Calculated properties

With rSCAN, we obtain for cubic SrTiO₃ a volume of the unit cell (Z = 1) of 59.75 Å³.

With MACE-MPA-0 (machine-learned potential), we obtain for orthorhombic MnRu₃Pt₂Pd₂ (Pmmm, #47) (remark: not the ground state) a volume of the unit cell of 115.8 Å³ and a number of formula units Z of 1.

With rev-vdW-DF2, we obtain for orthorhombic CrB (Cmcm, #63) a volume of the unit cell of 66.16 Å³ and a number of atoms in the cell of 8.

With DFT-r2SCAN, we obtain for trigonal ZrVNbN₃ (P3m1, #156) a volume of the unit cell (6 atoms) of 62.75 Å³.

Calculations on cubic Al₄Sb₃As (P4̄3m, #215) with r2SCAN+D3(BJ) yield a volume of the unit cell of 219.0 Å³, a number of atoms in the cell of 8 and a volume per atom of 27.37 Å³.

With DFT-r2SCAN, we obtain for GaIn4As3P2 (R3m) a volume of the unit cell (hexagonal axes, 30 atoms) of 788.0 Å³.

Calculations on tetragonal Al₂PAs (P4̄m2, #115) with DFT-PBE yield a volume of the unit cell of 177.7 Å³, a number of formula units Z of 2 and a volume per atom of 22.21 Å³.

With r2SCAN+D3(BJ)-ATM, we obtain for hexagonal YAlGe (P6̄m2, #187) a volume of the unit cell (Z = 1) of 61.25 Å³.

Calculations on BiSbTe3 (P2/m) with r2SCAN+D3(BJ) yield a volume of the unit cell (10 atoms) of 339.1 Å³ and a volume per atom of 33.91 Å³.

With DFT-PBEsol, we obtain for rhombohedral Ga₅P₃As₂ (R3m, #160) a volume of the unit cell (hexagonal axes) of 632.6 Å³ and a number of formula units Z of 3.

Calculations on C15 LaMg₂ with DFT-r2SCAN yield a volume of the unit cell (24 atoms) of 680.2 Å³.

With DFT-PBE, we obtain for orthorhombic Ni₂GeSi (Pmc2₁, #26) a volume of the unit cell (8 atoms) of 103.9 Å³.

Calculations on hcp Y with DFT-PBE yield a volume of the unit cell of 65.92 Å³, a number of atoms in the cell of 2 and a volume per atom of 32.96 Å³.

Calculations on eta-carbide Mo₆Co₆C with DFT-r2SCAN yield a volume of the unit cell (Z = 8) of 1291 Å³ and a volume per atom of 12.41 Å³.

With PBE+D3(BJ), we obtain for cubic Sb (Fm3̄m, #225) a volume of the unit cell of 103.8 Å³ and a number of atoms in the cell of 4.

Calculations on chalcopyrite CuAlTe₂ with DFT-PBE yield a volume of the unit cell of 449.3 Å³, a number of atoms in the cell of 16 and a volume per atom of 28.08 Å³.

Calculations on tetragonal HfTiO₄ (I4₁/a, #88) with DFT-PBE yield a volume of the unit cell of 261.4 Å³, a number of atoms in the cell of 24 and a volume per atom of 10.89 Å³.

Calculations on trigonal InAlSb₂ (P3m1, #156) with PET-MAD-S 1.6 (machine-learned potential) yield a volume of the unit cell of 128.5 Å³ and a number of formula units Z of 1.

Calculations on tetragonal Cu₂SnTe₄ (I4̄2m, #121) with r2SCAN+rVV10 yield a volume of the unit cell of 399.6 Å³, a number of formula units Z of 2 and a volume per atom of 28.54 Å³.

Calculations on tetragonal CeGeSi (I4₁md, #109) with DFT-r2SCAN yield a volume of the unit cell (Z = 4) of 261.0 Å³.

Calculations on YNiRh (P-6m2) with BEEF-vdW yield a volume of the unit cell (Z = 1) of 55.95 Å³.

Calculations on orthorhombic Co₅Cu₇ (Cmmm, #65) with EAM (force field) yield a volume of the unit cell of 276.4 Å³, a number of formula units Z of 2 and a volume per atom of 11.52 Å³.

Calculations on tetragonal Ga₄P₂AsSb (P4̄m2, #115) with GFN1-xTB (tight binding) yield a volume of the unit cell of 194.6 Å³ and a number of atoms in the cell of 8.

With DFT-HSE06, we obtain for TiCu2 (Cmcm) a volume of the unit cell of 159.4 Å³ and a number of atoms in the cell of 12.